{"formula": "trinickel boride", "sg": "Pnma, No. 62", "xc": "r2SCAN meta-GGA", "B-site V_zz [×10²¹ V/m²]": -0.38, "asymmetry parameter of the electric field gradient at B": 0.28, "B NQCC (absolute value) [MHz]": 0.378, "highest zero-field quadrupole resonance frequency of the B nuclei [MHz]": 0.191}
{"formula": "TlAgSbTe₃", "sg": "P2₁/m, No. 11", "xc": "r2SCAN+rVV10", "Tl-site V_zz [×10²¹ V/m²]": 2.40, "asymmetry parameter of the electric field gradient at Tl": 0.28, "Ag-site V_zz [×10²¹ V/m²]": 1.40, "asymmetry parameter of the electric field gradient at Ag": 0.72, "Sb-site V_zz [×10²¹ V/m²]": 1.80, "asymmetry parameter of the electric field gradient at Sb": 0.54}
{"formula": "Cs3Mn2Br7", "sg": "I4/mmm", "xc": "r2SCAN+U+rVV10", "Mn-site V_zz [×10²¹ V/m²]": -1.01, "asymmetry parameter of the electric field gradient at Mn": 0.00, "Mn NQCC (absolute value) [MHz]": 8.09, "highest zero-field quadrupole resonance frequency of the Mn nuclei [MHz]": 2.43}
{"formula": "SnBiSb₂", "sg": "R3̄m, No. 166", "xc": "r2SCAN+rVV10", "Sn-site V_zz [×10²¹ V/m²]": 0.51, "asymmetry parameter of the electric field gradient at Sn": 0.00, "Bi-site V_zz [×10²¹ V/m²]": 0.49, "asymmetry parameter of the electric field gradient at Bi": 0.00, "Bi NQCC (absolute value) [MHz]": 5.05, "highest zero-field quadrupole resonance frequency of the Bi nuclei [MHz]": 0.842}
{"formula": "ScRhCu₄", "sg": "F4̄3m, No. 216", "xc": "r2SCAN meta-GGA", "Sc-site V_zz [×10²¹ V/m²]": 0.00, "Rh-site V_zz [×10²¹ V/m²]": 0.00, "Cu-site V_zz [×10²¹ V/m²]": -1.27, "asymmetry parameter of the electric field gradient at Cu": 0.00, "Cu NQCC (absolute value) [MHz]": 6.74, "highest zero-field quadrupole resonance frequency of the Cu nuclei [MHz]": 3.37}
{"formula": "C₁₅H₉ClO₂", "sg": "P1̄, No. 2", "xc": "r2SCAN+rVV10", "Cl-site V_zz [×10²¹ V/m²]": 34.2, "asymmetry parameter of the electric field gradient at Cl": 0.13, "Cl NQCC (absolute value) [MHz]": 67.6, "highest zero-field quadrupole resonance frequency of the Cl nuclei [MHz]": 33.9}
{"formula": "TlPdTeO₆", "sg": "P3̄1c, No. 163", "xc": "r2SCAN meta-GGA", "Tl-site V_zz [×10²¹ V/m²]": -5.87, "asymmetry parameter of the electric field gradient at Tl": 0.00, "Te-site V_zz [×10²¹ V/m²]": 3.37, "asymmetry parameter of the electric field gradient at Te": 0.00, "O-site V_zz [×10²¹ V/m²]": -14.3, "asymmetry parameter of the electric field gradient at O": 0.18}
{"formula": "CsMnIO₆", "sg": "P312, No. 149", "xc": "r2SCAN meta-GGA", "O-site V_zz [×10²¹ V/m²]": 12.2, "asymmetry parameter of the electric field gradient at O": 0.72, "O NQCC (absolute value) [MHz]": 7.58, "highest zero-field quadrupole resonance frequency of the O nuclei [MHz]": 2.10}
{"formula": "uranium trialuminide", "sg": "Pm3̄m, No. 221", "xc": "r2SCAN meta-GGA", "U-site V_zz [×10²¹ V/m²]": 0.00, "Al-site V_zz [×10²¹ V/m²]": 2.74, "asymmetry parameter of the electric field gradient at Al": 0.00, "Al NQCC (absolute value) [MHz]": 9.72, "highest zero-field quadrupole resonance frequency of the Al nuclei [MHz]": 2.92}
{"formula": "ordered LiBr₀.₅Cl₀.₅", "sg": "P3m1, No. 156", "xc": "r2SCAN meta-GGA", "Br-site V_zz [×10²¹ V/m²]": 2.06, "asymmetry parameter of the electric field gradient at Br": 0.00, "Br NQCC (absolute value) [MHz]": 15.4, "highest zero-field quadrupole resonance frequency of the Br nuclei [MHz]": 7.70, "Cl-site V_zz [×10²¹ V/m²]": -1.01, "asymmetry parameter of the electric field gradient at Cl": 0.00}
{"formula": "RhIrBr6", "sg": "C2", "xc": "r2SCAN+rVV10", "Rh-site V_zz [×10²¹ V/m²]": 1.45, "asymmetry parameter of the electric field gradient at Rh": 0.04}
{"formula": "Sc₂TaPt₉", "sg": "P4/mmm, No. 123", "xc": "r2SCAN meta-GGA", "Sc-site V_zz [×10²¹ V/m²]": 0.29, "asymmetry parameter of the electric field gradient at Sc": 0.00, "Sc NQCC (absolute value) [MHz]": 1.57, "highest zero-field quadrupole resonance frequency of the Sc nuclei [MHz]": 0.336, "Ta-site V_zz [×10²¹ V/m²]": -3.20, "asymmetry parameter of the electric field gradient at Ta": 0.00}
{"formula": "Mg₂Pd₄SnSb", "sg": "R3̄m, No. 166", "xc": "r2SCAN meta-GGA", "Mg-site V_zz [×10²¹ V/m²]": 0.04, "Sn-site V_zz [×10²¹ V/m²]": -0.79, "asymmetry parameter of the electric field gradient at Sn": 0.00, "Sb-site V_zz [×10²¹ V/m²]": 1.47, "asymmetry parameter of the electric field gradient at Sb": 0.00, "Sb NQCC (absolute value) [MHz]": 19.3}
{"formula": "Y₂Al₃Sn", "sg": "Pmm2, No. 25", "xc": "r2SCAN meta-GGA", "Sn-site V_zz [×10²¹ V/m²]": -4.29, "asymmetry parameter of the electric field gradient at Sn": 0.16}
{"formula": "HfAgIn", "sg": "Pmmn, No. 59", "xc": "r2SCAN meta-GGA", "In-site V_zz [×10²¹ V/m²]": 13.2, "asymmetry parameter of the electric field gradient at In": 0.59, "In NQCC (absolute value) [MHz]": 246, "highest zero-field quadrupole resonance frequency of the In nuclei [MHz]": 39.9}
{"formula": "Y₄C₂TeS", "sg": "P6̄m2, No. 187", "xc": "r2SCAN meta-GGA", "C-site V_zz [×10²¹ V/m²]": 0.34, "asymmetry parameter of the electric field gradient at C": 0.00, "Te-site V_zz [×10²¹ V/m²]": 10.0, "asymmetry parameter of the electric field gradient at Te": 0.00, "S-site V_zz [×10²¹ V/m²]": 1.00, "asymmetry parameter of the electric field gradient at S": 0.00}